Simulation summary

| formula | symmetry | method | computed E_g [eV] |
|---|---|---|---|
| Rb3Pb2PuS6 | C2/m | HSE06 hybrid DFT | 0.6 |
| C4H9NO3 | P212121 | HSE06 hybrid DFT | 7.0 |
| CsRb2AsS4 | I-42m | r2SCAN+rVV10 | 2.4 |
| H6S2IBr | R3m | HSE06+D3 | 5.3 |